First-principles data

copper tantalum sulfide [I-42m, #121] by r2SCAN -> lowest optical phonon at the zone centre (negative if imaginary) 68.03 cm⁻¹
zinc blende aluminum phosphide by PET-OMat-S+D3(BJ) (machine-learned potential) -> mean lattice thermal conductivity at 300 K 95.70 W/(m K), mean lattice thermal conductivity at 300 K with a single isotope of each element 95.70 W/(m K) [experimental value: thermal conductivity = 90 W/(m K) (zincblende, 298 K)]
Th2KSe4S2 [Immm, #71] by r2SCAN+rVV10 -> width of the hyperbolic range of photon energy 1.87 eV, chroma C* 11, lightness L* 63, redness a* 3, yellowness b* 11, least plasma energy over polarisations 0.11 eV
NiAg3TeF3 [P6322, #182] by PBE -> density 6.31 g/cm³, energy above competing phases 135 meV/atom, cohesive energy 3.14 eV/atom
Hf4CP [R3m], (01-12) surface by r2SCAN -> surface energy 1.83 J/m²
ZrHfN2 [P-6m2, #187] by r2SCAN -> volume 11.8 Å³ per atom
CdCs2P2O7 [Pnma, #62] by HSE06 -> computed band gap 5.32 eV
OsVSb [F-43m, #216] by PET-OMat -> rise of pressure for each kelvin at fixed volume and 300 K by a learned potential 3.96 MPa/K
Al3InSb2As2 [P-4m2, #115] by PET-OMAD-S (machine-learned potential) -> formation energy -0.20 eV per atom
ScAuC [P63mc] by PBEsol -> formation energy 0.08 eV per atom
K2SrC2O6 [R-3m] by WC -> mean electron effective mass 0.70 electron masses
LaNi2In2 [I4/mmm] by r2SCAN -> density 7.69 g/cm³, energy above competing phases 131 meV/atom, cohesive energy 3.92 eV/atom, states at Fermi level 0.97 per eV per atom
TiHfSi4 [F222, #22] by optB88-vdW -> density of states within about 0.2 eV of the Fermi level 0.352 states/eV per atom
GaNi4As [Pmn21, #31] by r2SCAN -> density 9.02 g/cm³, energy above competing phases 40 meV/atom, cohesive energy 4.31 eV/atom, states at Fermi level 0.56 per eV per atom
CdClF [Pnma, #62] by HSE06 -> computed least direct gap 4.58 eV
CrNaKO4 [P-1, #2], no spin by r2SCAN -> density 2.56 g/cm³, cohesive energy 4.47 eV/atom